{"compound": "silver(I) telluride", "space_group": "Cmcm, #63", "method": "DFT-r2SCAN", "volume of the conventional unit cell (Z = 4) [Å³]": 320.6}
{"compound": "Mo2ZrN3", "space_group": "P-3m1, #164", "method": "DFT-PBE", "volume of the conventional unit cell [Å³]": 129.0, "number of atoms in the cell": 12}